Calculations on CdZn<sub>6</sub>Se<sub>7</sub> (space group R3m) with PET-OMAD-S (machine-learned potential) yield a unit cell volume (hexagonal axes) of 972.0 Å³ and a number of formula units Z of 3.